La<sub>2</sub>RhGa<sub>2</sub> [No. 12] by r2SCAN => elastic modulus c<sub>46</sub> -2.3 GPa
C<sub>12</sub>H<sub>10</sub>Cl<sub>2</sub>N<sub>4</sub>Zn [No. 15] by r2SCAN+rVV10 => absolute value of eQV_zz/h at the chlorine nucleus 20.3 MHz, frequency of the uppermost Cl NQR line 10.2 MHz
NaTl<sub>2</sub>YCl<sub>6</sub> [No. 14] by r2SCAN+rVV10 => energy above the hull (EAH) 12 meV atom⁻¹, cohesive energy 3.83 eV per atom, ρ<sub>calc</sub> 4.35 g/cm3, E<sub>form</sub> (SOC) -1.990 eV per atom
ordered Ta<sub>0.5</sub>Nb<sub>0.5</sub>Rh [No. 123] by r2SCAN => modulus of rigidity 84.0 GPa, tensile modulus 226 GPa, Poisson ratio (ν) 0.35, ρ<sub>calc</sub> 12.7 g/cm3, bulk modulus of elasticity 245 GPa, universal anisotropy index A^U 1.5